First-principles data

Ir$_3$Co$_3$Sc$_2$B$_4$ in Cmmm, orthorhombic was studied in WC (remark: doubtful: it includes the strain energy of another functional's geometry), where its ΔH$_{mix}$ relative to ScIr$_3$B$_2$ (P6/mmm) and ScCo$_3$B$_2$ (P6/mmm) equals 7.191 meV/atom.